DFT (r2SCAN) gives AgGeTeO₆ (space group C2/c) (600 K) a frequency below which phonons contribute 50% of κ_L of 65 cm-1 and a frequency below which phonons contribute 90% of κ_L of 198 cm-1. r2SCAN+rVV10 gives MnRuSe₂ (space group P-4m2) (600 K) a frequency below which phonons contribute 50% of κ_L of 45 cm-1 and a frequency below which phonons contribute 90% of κ_L of 94 cm-1. r2SCAN+U gives DyCrTeO₆ (space group P-31c) (300 K) a frequency below which phonons contribute 50% of κ_L of 71 cm-1 and a frequency below which phonons contribute 90% of κ_L of 238 cm-1. DFT (r2SCAN) predicts that ZnRuSbO₆ (space group P4₂nm) (600 K) has a frequency below which phonons contribute 50% of κ_L of 77 cm-1 and a frequency below which phonons contribute 90% of κ_L of 195 cm-1. r2SCAN+rVV10 gives NiP₂S₆ (space group C2) (300 K) a frequency below which phonons contribute 50% of κ_L of 53 cm-1 and a frequency below which phonons contribute 90% of κ_L of 110 cm-1. DFT (r2SCAN) gives LiCu₂AsS₄ (space group I-42m) (300 K) a frequency below which phonons contribute 50% of κ_L of 39 cm-1 and a frequency below which phonons contribute 90% of κ_L of 68 cm-1. DFT (r2SCAN) gives BaSi4O9 (space group P-6c2) (at 600 K) a frequency below which phonons contribute 50% of κ_L of 127 cm-1 and a frequency below which phonons contribute 90% of κ_L of 432 cm-1. DFT (r2SCAN) gives Cr₄GeS₈ (space group F-43m) (600 K) a frequency below which phonons contribute 50% of κ_L of 59 cm-1 and a frequency below which phonons contribute 90% of κ_L of 118 cm-1. DFT (r2SCAN) predicts that Zr₂N₂S (space group P6₃/mmc) (600 K) has a frequency below which phonons contribute 50% of κ_L of 107 cm-1 and a frequency below which phonons contribute 90% of κ_L of 243 cm-1. r2SCAN+U gives Ba4FeRuO8 (space group Cmmm) (at 600 K) a frequency below which phonons contribute 50% of κ_L of 53 cm-1 and a frequency below which phonons contribute 90% of κ_L of 201 cm-1. DFT (r2SCAN) predicts that barium squarate (space group I4/mcm) (300 K) has a frequency below which phonons contribute 50% of κ_L of 48 cm-1 and a frequency below which phonons contribute 90% of κ_L of 98 cm-1. r2SCAN+U predicts that iron(III) sulfate (space group R-3) (300 K) has a frequency below which phonons contribute 50% of κ_L of 59 cm-1. r2SCAN+U predicts that LaNiO₃ (space group R-3c) (300 K) has a frequency below which phonons contribute 50% of κ_L of 153 cm-1 and a frequency below which phonons contribute 90% of κ_L of 468 cm-1. r2SCAN+U predicts that Ba₂CoGe₂O₇ (space group P-42₁m) (300 K) has a frequency below which phonons contribute 50% of κ_L of 38 cm-1 and a frequency below which phonons contribute 90% of κ_L of 201 cm-1. DFT (r2SCAN) gives Sr₃Ga₂P₄ (space group C2/c) (300 K) a frequency below which phonons contribute 50% of κ_L of 42 cm-1 and a frequency below which phonons contribute 90% of κ_L of 112 cm-1. DFT (r2SCAN) predicts that DyPdBi (space group F-43m) (300 K) has a frequency below which phonons contribute 50% of κ_L of 54 cm-1 and a frequency below which phonons contribute 90% of κ_L of 109 cm-1.